According to r²SCAN, Tl2PbZrSe4(100) surface (space group C2/c, monoclinic) has a surface ionization energy of 4.2 eV.
According to HSE, Ba6ZrS8(210) surface (space group Fm-3m, cubic) (top layer S, then Ba4S2, from the bulk band edges) has a surface ionization energy of 4.9 eV.